DFT results

[r2SCAN meta-GGA] Gd3Si2S8At (C2/c, #15): net magnetization = 0.00 μB per atom
[PBEsol+U+SOC] EuFeCoP2 (I-4m2): net magnetization = 1.41 μB per atom
[HSE12] Ru2Rh3Ag3 (Pmm2): net magnetization = 1.03 μB per atom
[DFT-LDA] cubic Laves phase LaPt2: net magnetization = 0.00 μB per atom